When HgZn2S3 (Imm2) (wavelength: 405, thickness: 500, diameter: 20, bias: 1.2, gap: HSE06, bands: semilocal) is calculated with a photodiode's simulation (drift-diffusion, with HSE06's gap and AMSET on r2SCAN's bands), the photodiode quantum efficiency (QE) at 405 nm is 99 % and the saturation photocurrent per unit area is 6177.1 A/cm².